DFT results

Ti2MgO4 (Fd-3m)
functional: PBEsol+DMFT
electronic heat capacity coefficient γ: 23.597 mJ/(mol K²)

Y6CS5 (C2/m)
functional: r2SCAN meta-GGA
energy above hull: 0.0 meV/atom
cohesive energy: 5.99 eV/atom
states at Fermi level: 0.34 per eV per atom
unenhanced Sommerfeld coefficient: 9.7 mJ/(mol K²)
density: 4.76 g/cm³

Ba5(AsO4)3Cl (P63/m)
functional: r2SCAN meta-GGA
isochoric heat capacity (50 K): 130 J/(mol K)
isochoric heat capacity (100 K): 248 J/(mol K)
isochoric heat capacity (200 K): 359 J/(mol K)
isochoric heat capacity (298 K): 418 J/(mol K)
isochoric heat capacity (600 K): 487 J/(mol K)
isochoric heat capacity (1000 K): 510 J/(mol K)

Cu2Ba3O6 (I4/mmm)
functional: r2SCAN meta-GGA
energy above hull: 89 meV/atom
cohesive energy: 4.70 eV/atom
states at Fermi level: 0.17 per eV per atom
unenhanced Sommerfeld coefficient: 4.5 mJ/(mol K²)
density: 6.29 g/cm³

Sn2NiZr3Hf3 (P-62m)
functional: r2SCAN meta-GGA
energy above hull: 0.0 meV/atom
cohesive energy: 5.74 eV/atom
states at Fermi level: 0.75 per eV per atom
unenhanced Sommerfeld coefficient: 15.84 mJ/(mol K²)
density: 9.66 g/cm³
formation energy with spin-orbit coupling: -0.488 eV/atom

MnCrV4 (P4/mmm), (100) biaxial strain, ε_∥ = +2.4%, ε_⊥ = 0
functional: PBEsol+DMFT
electronic heat capacity coefficient γ: 16.152 mJ/(mol K²)

Li2ZrWO6 (R3)
functional: a learned potential, harmonic, at constant volume, without any electrons' part, on a structure that the potential relaxed and DFT didn't
harmonic heat capacity at 298 K by a learned potential: 187 J/(mol K)

ScTiGe4 (Amm2)
functional: r2SCAN meta-GGA
energy above hull: 36 meV/atom
cohesive energy: 4.53 eV/atom
states at Fermi level: 0.30 per eV per atom
unenhanced Sommerfeld coefficient: 4.26 mJ/(mol K²)
density: 6.17 g/cm³